ordered GaSe0.5S0.5 in No. 156 was studied in PBE+D3(BJ), where its unit-cell volume (16 atoms) equals 371.7 Å³. SrAgCuSiSe4 in I-4 was studied in HSE06+D3, where its unit-cell volume equals 361.3 Å³, its number of formula units Z equals 2 and its volume per atom equals 22.58 Å³. Within r2SCAN meta-GGA, Ca2Fe3RhAs4 in No. 132 is found to have a unit-cell volume (20 atoms) of 365.8 Å³ and a volume per atom of 18.29 Å³. rock-salt PbSe in Fm-3m was studied in r2SCAN+rVV10, where its unit-cell volume equals 231.5 Å³ and its number of atoms in the cell equals 8. Ni3Au in No. 194 was studied in GGA-PBEsol, where its unit-cell volume equals 96.66 Å³ and its number of formula units Z equals 2. K2Sn2O5 in No. 12 was studied in GGA-PBEsol, where its unit-cell volume (Z = 2) equals 320.3 Å³ and its volume per atom equals 17.79 Å³. ZnAlON in No. 26 was studied in HSE06+D3, where its unit-cell volume (8 atoms) equals 86.40 Å³. Within optB88-vdW, monazite-type SrSeO4 is found to have a unit-cell volume of 353.3 Å³ and a number of atoms in the cell of 24.